[DFT (PBEsol)] Sr2ZnO3 in Immm: calculated E_gap = 2.27 eV
[DFT-LDA] Na3LiSr2O4 in Cm, -2% biaxial strain in the (100) plane: calculated E_gap = 2.82 eV
[r2SCAN meta-GGA] F6 Fr2 Gd1 Na1 in Fm3̄m: convex hull distance ΔE_hull = 0.0 meV/atom, ρ_calc = 6.33 g/cm3, formation enthalpy with spin-orbit coupling = -3.511 eV per atom
[r2SCAN+U] NiPdO3 in R-3, (0001) surface, ending in Ni over 3 O, from the bulk band edges: surface ionization potential = 5.89 eV